Simulation summary

[r2SCAN] Pd7B3 (space group P63mc, hexagonal), (30-31) slab: specific surface energy = 1.69 J m-2
[r²SCAN+rVV10] orthorhombic perovskite SrZrO3 (space group Pnma, orthorhombic), (121) slab: specific surface energy = 1.52 J m-2
[r2SCAN] FeB (space group Cmcm, orthorhombic), (111) slab: specific surface energy = 2.17 J m-2
[r²SCAN+rVV10] Cu2ZnGaSi2P3S3 (space group P2, monoclinic), (061) slab (remark: may be polar): specific surface energy = 0.99 J m-2
[PET-OMAD-S (machine-learned potential)] MgHg2SSe2 (space group Cmc21, orthorhombic), (010) slab, d_slab = 10.9 Å: specific surface energy = 0.27 J m-2
[r2SCAN] Ti3Si (space group P63/mmc, hexagonal), (10-11) slab: specific surface energy = 2.18 J m-2
[r²SCAN+rVV10] α-SnS, (100) slab, Sn termination above S: specific surface energy = 0.27 J m-2
[r2SCAN] β-NiAs2, (010) slab, As termination above Ni: specific surface energy = 1.10 J m-2
[PBEsol] HfNb4C3NH (space group Cm, monoclinic), (30-1) slab: specific surface energy = 1.95 J m-2
[PBEsol] NdZnAsO (space group P4/nmm, tetragonal), (100) slab, d_slab = 4.0 Å: specific surface energy = 0.80 J m-2
[r2SCAN] Li2B10H10 (space group P6422), (10-11) surface, ending in H (out of BH4) over half a plane of H, B, LiH, BH3 (out of BH4) and B: specific surface energy = 0.13 J m-2
[r2SCAN] Sc17Ti4Ta4C21 (space group P-1, triclinic), (010) slab: specific surface energy = 2.03 J m-2
[PET-MAD-S 1.6 (machine-learned potential)] La3In2Ge (space group P-3m1, trigonal), (10-10) slab, d_slab = 14.0 Å: specific surface energy = 0.92 J m-2
[SevenNet-0 (machine-learned potential)] Zr3C2O (space group C2/m, monoclinic), (010) slab, d_slab = 14.7 Å: specific surface energy = 1.79 J m-2
[r2SCAN] Zr3Se (space group P42/n, tetragonal), (001) slab, Zr (out of ZrSe) termination above Se (out of ZrSe) and Zr: specific surface energy = 1.65 J m-2
[r2SCAN] Sc2Fe3Al (space group P63/mmc, hexagonal), (10-11) slab: specific surface energy = 1.96 J m-2